Calculated properties

formula	symmetry	functional	result
PbCl2-type BaBrCl	Pnma	r²SCAN+rVV10	minimum Ba–Cl interatomic distance 3.15 Å; minimum Ba–Br interatomic distance 3.20 Å
Sr2Ti13O22	C2	r²SCAN+U	minimum Ti–O interatomic distance 1.91 Å; minimum Sr–O interatomic distance 2.67 Å
Cu3TiO4 (copper titanium oxide)	Pnnm	r²SCAN+U	minimum Cu–O interatomic distance 1.84 Å; minimum Ti–O interatomic distance 1.95 Å
intermetallic Ca2Pd5Sn3	Cmc21	DFT (r2SCAN)	minimum Pd–Sn interatomic distance 2.59 Å; minimum Ca–Pd interatomic distance 2.99 Å; minimum Ca–Sn interatomic distance 3.06 Å
intermetallic V2Fe4Al3	P-3m1	DFT (r2SCAN)	minimum V–Fe interatomic distance 2.41 Å; Fe–Fe nearest-neighbor distance 2.44 Å; minimum Fe–Al interatomic distance 2.45 Å
Ce4Pu3O12 (cerium plutonium oxide)	P-1	r²SCAN+U	minimum Pu–O interatomic distance 2.23 Å; minimum Ce–O interatomic distance 2.31 Å
Zr3BrCl7	P3m1	r²SCAN+rVV10	minimum Zr–Cl interatomic distance 2.52 Å; minimum Zr–Br interatomic distance 2.72 Å
intermetallic LiScPtAl	F-43m	DFT (r2SCAN)	minimum Li–Al interatomic distance 2.74 Å; minimum Li–Sc interatomic distance 2.74 Å; minimum Sc–Pt interatomic distance 2.74 Å
C7H9LiO9S	P-1	r²SCAN+rVV10	minimum H–O interatomic distance 0.97 Å; minimum H–C interatomic distance 1.08 Å; minimum C–O interatomic distance 1.23 Å; C–C nearest-neighbor distance 1.38 Å; minimum O–S interatomic distance 1.45 Å; minimum Li–O interatomic distance 1.87 Å
SrIn2NpF8 (strontium indium neptunium fluoride)	Pmmm	r²SCAN+U	minimum Np–F interatomic distance 2.23 Å; minimum Sr–F interatomic distance 2.50 Å; minimum In–F interatomic distance 2.59 Å
Na3Si3N5	P-1	DFT (r2SCAN)	minimum Si–N interatomic distance 1.67 Å; minimum Na–N interatomic distance 2.31 Å
Sc2CrAuC (scandium chromium gold carbide)	P4/mmm	DFT (r2SCAN)	minimum Cr–C interatomic distance 1.93 Å; minimum Sc–C interatomic distance 2.29 Å; minimum Sc–Au interatomic distance 2.99 Å
intermetallic YIrGa4Al	P4/mmm	DFT (r2SCAN)	minimum Ir–Ga interatomic distance 2.54 Å; minimum Ga–Al interatomic distance 2.98 Å; minimum Y–Ga interatomic distance 2.98 Å
Cs2LiCaBr5 (cesium lithium calcium bromide)	Cmc21	r²SCAN+rVV10	minimum Li–Br interatomic distance 2.43 Å; minimum Ca–Br interatomic distance 2.81 Å; minimum Cs–Br interatomic distance 3.48 Å
intermetallic Sc2CuAl3	Pmm2	DFT (r2SCAN)	minimum Cu–Al interatomic distance 2.45 Å; Al–Al nearest-neighbor distance 2.58 Å; minimum Sc–Al interatomic distance 2.91 Å; minimum Sc–Cu interatomic distance 2.95 Å
Fe3Ni8	C2/m	DFT (r2SCAN)	minimum Fe–Ni interatomic distance 2.46 Å; Ni–Ni nearest-neighbor distance 2.46 Å
Sm2BiO2 (samarium bismuth oxide)	I4/mmm	DFT (r2SCAN)	minimum Sm–O interatomic distance 2.29 Å; minimum Sm–Bi interatomic distance 3.61 Å
intermetallic Hf2CrAl	P4/mmm	DFT (r2SCAN)	minimum Hf–Cr interatomic distance 2.78 Å; minimum Hf–Al interatomic distance 2.91 Å
YNbON2	Pmc21	DFT (r2SCAN)	minimum Nb–N interatomic distance 1.89 Å; minimum Nb–O interatomic distance 2.06 Å; minimum Y–N interatomic distance 2.31 Å
La2Co3Ge5	Ibam	DFT (r2SCAN)	minimum Co–Ge interatomic distance 2.37 Å; minimum La–Ge interatomic distance 2.98 Å
intermetallic SrPdPtAl5	Imm2	DFT (r2SCAN)	minimum Pd–Al interatomic distance 2.38 Å; minimum Pt–Al interatomic distance 2.40 Å; minimum Sr–Pt interatomic distance 3.34 Å
Ba2Pt4SnBi3	P-4m2	r²SCAN+rVV10	minimum Pt–Bi interatomic distance 2.74 Å; minimum Pt–Sn interatomic distance 2.74 Å; minimum Ba–Pt interatomic distance 3.58 Å
Tl2CuHgBr6	C2/m	r²SCAN+rVV10	minimum Cu–Br interatomic distance 2.43 Å; minimum Hg–Br interatomic distance 2.48 Å; minimum Tl–Br interatomic distance 3.27 Å
Gd4Si2O7Se3	I41/amd	DFT (r2SCAN)	minimum Si–O interatomic distance 1.63 Å; minimum Gd–O interatomic distance 2.32 Å; minimum Gd–Se interatomic distance 2.91 Å